Calculated properties

Sc2AuAg3 (space group P4mm, tetragonal)
functional: PET-OMat-S (machine-learned potential)
lowest zone-center optical phonon frequency (negative if imaginary): 72.57 1/cm

TiIrRhPt (space group Pmmm, orthorhombic)
functional: DFT-HSE06
lowest zone-center optical phonon frequency (negative if imaginary): 125.5 1/cm